DFT results

At the PBEsol level, lithium nitridoferrate(II) (Immm, No. 71) (remark: doubtful: this method may have relaxed the cell to another structure than the given one) shows a unit cell volume of 164.4 Å³ and a number of atoms in the cell of 14.

At the r2SCAN level, Mn3Co2Si (Fd-3m) shows a unit cell volume of 1186 Å³ and a number of atoms in the cell of 96.

At the PET-OMAD-S (machine-learned potential) level, Hf2Nb2VN5 (P3m1) shows a unit cell volume (Z = 1) of 106.1 Å³ and a volume per atom of 10.61 Å³.

At the r2SCAN+rVV10 level, ordered W0.5Mo0.5S2 (P-6m2, No. 187) shows a unit cell volume (6 atoms) of 108.3 Å³ and a volume per atom of 18.05 Å³.

At the GFN1-xTB (tight binding) level, w-boron arsenide shows a unit cell volume (4 atoms) of 52.26 Å³.

At the AM05 level, La3CuO2S3 (Pnma, No. 62) shows a unit cell volume (36 atoms) of 670.3 Å³.

At the r2SCAN level, CaSb2TiO6 (R3, No. 146) shows a unit cell volume (hexagonal axes) of 457.2 Å³ and a number of formula units Z of 3.

According to PET-OMat-S (machine-learned potential), Cs2Ge2Br3I3 (Pmmm) has a unit cell volume of 395.5 Å³, a number of atoms in the cell of 10 and a volume per atom of 39.55 Å³.

According to LDA, NaAg2PS4 (I-42m) has a unit cell volume (Z = 2) of 334.8 Å³.

At the GFN1-xTB (tight binding) level, Cu7Ge (copper germanide) (Fm-3m, No. 225) shows a unit cell volume of 456.2 Å³ and a number of atoms in the cell of 32.

According to r2SCAN, FeB-type zirconium monogermanide has a unit cell volume of 150.4 Å³ and a number of formula units Z of 4.

At the PBEsol level, Sn4HgPbS2Te4 (Cm, No. 8) shows a unit cell volume (24 atoms) of 698.5 Å³ and a volume per atom of 29.10 Å³.

At the rev-vdW-DF2 level, TaZnSi2 (P4/mmm) shows a unit cell volume of 59.77 Å³ and a number of formula units Z of 1.

According to PBEsol, RbLaAsCl (R3m, No. 160) has a unit cell volume (hexagonal axes) of 393.4 Å³ and a number of formula units Z of 3.

At the r2SCAN level, NASICON-type NaTi2(AsO4)3 shows a unit cell volume (hexagonal axes) of 1517 Å³ and a number of formula units Z of 6.

At the r2SCAN level, Sn2SiC (P3m1, No. 156) shows a unit cell volume of 156.2 Å³ and a number of atoms in the cell of 8.

At the r2SCAN level, CaCl2 (Pbca) shows a unit cell volume (24 atoms) of 601.4 Å³.

At the MS2 level, NaTl-type LiIn shows a unit cell volume of 312.8 Å³ and a number of atoms in the cell of 16.

At the r2SCAN level, Np2O2Te (I4/mmm) shows a unit cell volume of 208.1 Å³, a number of atoms in the cell of 10 and a volume per atom of 20.81 Å³.

According to PBE, PbSi2N4 (Cc, No. 9) has a unit cell volume (28 atoms) of 339.2 Å³.

At the RPBE level, orthorhombic europium manganite shows a unit cell volume of 235.2 Å³ and a number of formula units Z of 4.

At the r2SCAN level, Ba3Lu4O9 (barium lutetium oxide) (R32, No. 155) shows a unit cell volume (hexagonal axes, Z = 3) of 775.7 Å³.

According to MACE-MPA-0 (machine-learned potential), Ti2VMo2 (R-3m) has a unit cell volume (hexagonal axes) of 233.5 Å³, a number of atoms in the cell of 15 and a volume per atom of 15.57 Å³.

At the r2SCAN level, CaMnIrO6 (calcium manganese iridium oxide) (P-31c, No. 163) shows a unit cell volume (Z = 2) of 219.6 Å³.